* tetragonal intermetallic MgGa$_6$Al (P4/mmm, #123), at 2.5 GPa: HSE06 volume per atom 17.3 Å³/atom
* alpha-KrF$_2$, at 4 GPa: HSE06+D3 volume per atom 16.0 Å³/atom
* trigonal intermetallic Sc$_3$PdCu$_2$ (P$\bar{3}$m1, #164): r²SCAN volume per atom 17.3 Å³/atom
* orthorhombic yttrium zinc platinum germanide (YZnPtGe$_2$) (F222, #22): HSE03 volume per atom 18.0 Å³/atom